Simulation summary

Task: estimate the DFT (r2SCAN) result for tetragonal Sr2Y2Sn2S (I4/mmm).
Answer: energy above hull 87 meV/atom, cohesive energy 4.28 eV/atom, states at Fermi level 0.18 per eV per atom, unenhanced Sommerfeld coefficient 2.94 mJ/(mol K²), density 4.51 g/cm³ and formation energy with spin-orbit coupling -1.235 eV/atom

Task: estimate the DFT (r2SCAN) result for triclinic BaCa3Rh (P1).
Answer: energy above hull 39 meV/atom, cohesive energy 2.95 eV/atom, states at Fermi level 0.67 per eV per atom, unenhanced Sommerfeld coefficient 7.95 mJ/(mol K²) and density 3.17 g/cm³

Q: What does r²SCAN+rVV10 give for monoclinic Ag2TeSeS2 (Cc)?
A: The vibrational entropy (50 K) is 55.8 J/(mol K), the vibrational entropy (100 K) is 117.0 J/(mol K), the vibrational entropy (200 K) is 201.6 J/(mol K), the vibrational entropy (298 K) is 256.8 J/(mol K), the vibrational entropy (600 K) is 358.8 J/(mol K) and the vibrational entropy (1000 K) is 434.4 J/(mol K).

Task: estimate the DFT (r2SCAN) result for monoclinic Sc5ZrAs6 (C2/m).
Answer: energy above hull 0.0 meV/atom, cohesive energy 5.15 eV/atom, states at Fermi level 0.19 per eV per atom, unenhanced Sommerfeld coefficient 5.4 mJ/(mol K²) and density 5.19 g/cm³